First-principles data

r2SCAN+U predicts that BaMnP₂O₇ (P-1, #2) has a formation energy of -2.8 eV/atom. r2SCAN predicts that SrCaRu₂O₆ (Pmc2₁, #26) has a formation energy of -2.1 eV/atom. PBEsol predicts that CdEr₃N (Pm-3m, #221) has a formation energy of -0.9 eV/atom. r2SCAN+U+rVV10 gives Rb₂NiCl₇ (C2/c, #15) a formation energy of -1.2 eV/atom.